Formula & Space group & System & Theory & Remark & Result \\
\hline
Zr$_{2}$Ti$_{2}$Co$_{2}$In$_{5}$ intermetallic & P2/m & - & r2SCAN meta-GGA & - & n(Zr 4d) per atom summed over filled states 3.2; zirconium 4d band centre (filled states only, Fermi level at zero) -2.29 eV; n(Ti 3d) per atom summed over filled states 2.9; titanium 3d band centre (filled states only, Fermi level at zero) -1.68 eV; n(Co 3d) per atom summed over filled states 7.8; cobalt 3d band centre (filled states only, Fermi level at zero) -2.32 eV \\
Ni4AgIn & F-43m & Au substituting for Ag, 1 in 4 & PET-OMAD-S (machine-learned potential) & not the ground state & substitution energy E$_{sub}$ -0.24 eV \\